Simulation summary

Calculations on RhPt2 (Immm) with r2SCAN meta-GGA yield an absorptive part of the interband relative permittivity at 0.5 eV of 130, an absorptive part of the interband relative permittivity at 0.75 eV of 97, an absorptive part of the interband relative permittivity at 1 eV of 60, an absorptive part of the interband relative permittivity at 1.25 eV of 48, an absorptive part of the interband relative permittivity at 1.5 eV of 39 and an absorptive part of the interband relative permittivity at 2 eV of 26.
With r2SCAN meta-GGA, we obtain for Ti6PtSb2 (P-62m) an absorptive part of the interband relative permittivity at 0.5 eV of 52, an absorptive part of the interband relative permittivity at 0.75 eV of 41, an absorptive part of the interband relative permittivity at 1 eV of 38, an absorptive part of the interband relative permittivity at 1.25 eV of 37, an absorptive part of the interband relative permittivity at 1.5 eV of 31 and an absorptive part of the interband relative permittivity at 2 eV of 21.
Calculations on MgNi2IrC (P4/mmm) with r2SCAN meta-GGA yield an absorptive part of the interband relative permittivity at 3 eV of 9.4 and an absorptive part of the interband relative permittivity at 5 eV of 6.2.
With r2SCAN meta-GGA, we obtain for TiCoPt2 (I4/mmm) an absorptive part of the interband relative permittivity at 3 eV of 27 and an absorptive part of the interband relative permittivity at 5 eV of 8.4.
With r2SCAN meta-GGA, we obtain for NbPtSi (Pnma) an absorptive part of the interband relative permittivity at 0.5 eV of 49, an absorptive part of the interband relative permittivity at 0.75 eV of 26, an absorptive part of the interband relative permittivity at 1 eV of 21, an absorptive part of the interband relative permittivity at 1.25 eV of 23, an absorptive part of the interband relative permittivity at 1.5 eV of 26 and an absorptive part of the interband relative permittivity at 2 eV of 21.
Calculations on ZnRh3O6 (Cmmm) with r2SCAN meta-GGA yield an absorptive part of the interband relative permittivity at 0.5 eV of 38, an absorptive part of the interband relative permittivity at 0.75 eV of 21, an absorptive part of the interband relative permittivity at 1 eV of 13, an absorptive part of the interband relative permittivity at 1.25 eV of 10, an absorptive part of the interband relative permittivity at 1.5 eV of 6.3 and an absorptive part of the interband relative permittivity at 2 eV of 2.5.
Calculations on AgIn5 (Cmmm) with r2SCAN meta-GGA yield an absorptive part of the interband relative permittivity at 3 eV of 4.6 and an absorptive part of the interband relative permittivity at 5 eV of 1.4.
With r2SCAN meta-GGA, we obtain for MgTi (Cmme) an absorptive part of the interband relative permittivity at 0.5 eV of 31, an absorptive part of the interband relative permittivity at 0.75 eV of 44, an absorptive part of the interband relative permittivity at 1 eV of 49, an absorptive part of the interband relative permittivity at 1.25 eV of 40, an absorptive part of the interband relative permittivity at 1.5 eV of 38 and an absorptive part of the interband relative permittivity at 2 eV of 33.
Calculations on Sr2ZnAl2 (Immm) with r2SCAN meta-GGA yield an absorptive part of the interband relative permittivity at 0.5 eV of 26, an absorptive part of the interband relative permittivity at 0.75 eV of 18, an absorptive part of the interband relative permittivity at 1 eV of 38, an absorptive part of the interband relative permittivity at 1.25 eV of 30, an absorptive part of the interband relative permittivity at 1.5 eV of 19 and an absorptive part of the interband relative permittivity at 2 eV of 17.
Calculations on SrRhCuIn (R3m) with r2SCAN meta-GGA yield an absorptive part of the interband relative permittivity at 0.5 eV of 27, an absorptive part of the interband relative permittivity at 0.75 eV of 17, an absorptive part of the interband relative permittivity at 1 eV of 11, an absorptive part of the interband relative permittivity at 1.25 eV of 12, an absorptive part of the interband relative permittivity at 1.5 eV of 11 and an absorptive part of the interband relative permittivity at 2 eV of 9.3.
Calculations on Sc3NiAl3Ge2 (P-62m) with r2SCAN meta-GGA yield an absorptive part of the interband relative permittivity at 3 eV of 15 and an absorptive part of the interband relative permittivity at 5 eV of 11.
Calculations on TaPd5Au2 (I4/mmm) with r2SCAN meta-GGA yield an absorptive part of the interband relative permittivity at 0.5 eV of 45, an absorptive part of the interband relative permittivity at 0.75 eV of 30, an absorptive part of the interband relative permittivity at 1 eV of 35, an absorptive part of the interband relative permittivity at 1.25 eV of 34, an absorptive part of the interband relative permittivity at 1.5 eV of 36 and an absorptive part of the interband relative permittivity at 2 eV of 38.